Simulation summary

r2SCAN + SOC gives electrons in AuN2Te [P-1] (remark: The undoped crystal's own electrons and holes change the coefficient by 10 μV/K or more up to 10¹⁸ per cm³ at 600 K and up to 10¹⁹ at 900 K, and the second set's often at heavier doping and lower temperature too. Those values hang on the gap, and on giving electrons and holes the same relaxation time. r2SCAN usually makes a gap too narrow. HSE06 gives these bands a gap of 1.13 eV) a Seebeck coefficient at 900 K and a carrier concentration of 1e+18 cm⁻³ of -226 uV/K, a Seebeck coefficient at 900 K and a carrier concentration of 1e+19 cm⁻³ of -499 uV/K, a Seebeck coefficient at 900 K and a carrier concentration of 1e+20 cm⁻³ of -340 uV/K and a Seebeck coefficient at 900 K and a carrier concentration of 1e+21 cm⁻³ of -144 uV/K.
HSE06 + SOC predicts that electrons in Zr3Pd4As4 [Pm] has a Seebeck coefficient at 900 K and a carrier concentration of 1e+18 cm⁻³ of -3 uV/K, a Seebeck coefficient at 900 K and a carrier concentration of 1e+19 cm⁻³ of -3 uV/K, a Seebeck coefficient at 900 K and a carrier concentration of 1e+20 cm⁻³ of -7 uV/K and a Seebeck coefficient at 900 K and a carrier concentration of 1e+21 cm⁻³ of -28 uV/K.
HSE06 + SOC predicts that holes in CaZnGe [P63/mmc] has a Seebeck coefficient at 900 K and a carrier concentration of 1e+18 cm⁻³ of -28 uV/K, a Seebeck coefficient at 900 K and a carrier concentration of 1e+19 cm⁻³ of -24 uV/K and a Seebeck coefficient at 900 K and a carrier concentration of 1e+20 cm⁻³ of 15 uV/K.
r2SCAN + SOC predicts that p-type conduction in KAuSe [Cmcm, No. 63] has a Seebeck coefficient at 900 K and a carrier concentration of 1e+18 cm⁻³ of 718 uV/K, a Seebeck coefficient at 900 K and a carrier concentration of 1e+19 cm⁻³ of 520 uV/K, a Seebeck coefficient at 900 K and a carrier concentration of 1e+20 cm⁻³ of 328 uV/K and a Seebeck coefficient at 900 K and a carrier concentration of 1e+21 cm⁻³ of 160 uV/K.
HSE06 + SOC predicts that n-type conduction in Rb6AlSb3 [P2_1/m, No. 11] has a Seebeck coefficient at 900 K and a carrier concentration of 1e+18 cm⁻³ of -461 uV/K, a Seebeck coefficient at 900 K and a carrier concentration of 1e+19 cm⁻³ of -284 uV/K and a Seebeck coefficient at 900 K and a carrier concentration of 1e+20 cm⁻³ of -137 uV/K.
HSE06 + SOC predicts that holes in YVO4 [I41/amd] has a Seebeck coefficient at 900 K and a carrier concentration of 1e+18 cm⁻³ of 866 uV/K, a Seebeck coefficient at 900 K and a carrier concentration of 1e+19 cm⁻³ of 668 uV/K, a Seebeck coefficient at 900 K and a carrier concentration of 1e+20 cm⁻³ of 470 uV/K and a Seebeck coefficient at 900 K and a carrier concentration of 1e+21 cm⁻³ of 275 uV/K.
HSE06 + SOC predicts that n-type conduction in BeCdGe2P4 [I-4, No. 82] has a Seebeck coefficient at 900 K and a carrier concentration of 1e+18 cm⁻³ of -661 uV/K, a Seebeck coefficient at 900 K and a carrier concentration of 1e+19 cm⁻³ of -464 uV/K, a Seebeck coefficient at 900 K and a carrier concentration of 1e+20 cm⁻³ of -281 uV/K and a Seebeck coefficient at 900 K and a carrier concentration of 1e+21 cm⁻³ of -148 uV/K.
r2SCAN + SOC predicts that p-type conduction in BeAs2 [P2_1/c, No. 14] (remark: The undoped crystal's own electrons and holes change the coefficient by 10 μV/K or more up to 10¹⁸ per cm³ at 900 K, and the second set's often at heavier doping and lower temperature too. Those values hang on the gap, and on giving electrons and holes the same relaxation time. r2SCAN usually makes a gap too narrow. HSE06 gives these bands a gap of 1.40 eV) has a Seebeck coefficient at 900 K and a carrier concentration of 1e+18 cm⁻³ of 518 uV/K, a Seebeck coefficient at 900 K and a carrier concentration of 1e+19 cm⁻³ of 422 uV/K, a Seebeck coefficient at 900 K and a carrier concentration of 1e+20 cm⁻³ of 230 uV/K and a Seebeck coefficient at 900 K and a carrier concentration of 1e+21 cm⁻³ of 81 uV/K.